Calculated properties

[r²SCAN] Mg₂Au (space group No. 189): Mg–Au nearest-neighbor distance = 2.70 Å
[r2SCAN+rVV10] C₂₂H₂₄CuN₆O₁₀ (space group No. 2): H–O nearest-neighbor distance = 0.98 Å, N–H nearest-neighbor distance = 1.04 Å, H–C nearest-neighbor distance = 1.08 Å, C–O nearest-neighbor distance = 1.23 Å, N–C nearest-neighbor distance = 1.33 Å, C–C nearest-neighbor distance = 1.37 Å
[r2SCAN+rVV10] C₆H₉N₃S (space group No. 2): H–N nearest-neighbor distance = 1.02 Å, C–H nearest-neighbor distance = 1.08 Å, C–N nearest-neighbor distance = 1.32 Å, N–N nearest-neighbor distance = 1.38 Å, C–S nearest-neighbor distance = 1.67 Å
[r²SCAN] Y2Ni15Ga2 (space group R-3m): Ni–Ni nearest-neighbor distance = 2.38 Å, Ni–Ga nearest-neighbor distance = 2.51 Å, Y–Ni nearest-neighbor distance = 2.92 Å
[r²SCAN] Y₂FeIn₃ (space group No. 194): Fe–In nearest-neighbor distance = 2.84 Å, Y–In nearest-neighbor distance = 3.28 Å
[r²SCAN] KBe4(BO3)3 (space group P2/c): B–O nearest-neighbor distance = 1.34 Å, Be–O nearest-neighbor distance = 1.60 Å, K–O nearest-neighbor distance = 2.79 Å
[r2SCAN+rVV10] Rb₂CdU₂Te₆ (space group No. 12): U–Te nearest-neighbor distance = 3.05 Å, Cd–Te nearest-neighbor distance = 3.07 Å, Rb–Te nearest-neighbor distance = 3.63 Å
[r²SCAN] ScMgAgAu (space group No. 216): Mg–Ag nearest-neighbor distance = 2.89 Å, Sc–Ag nearest-neighbor distance = 2.89 Å, Sc–Au nearest-neighbor distance = 2.89 Å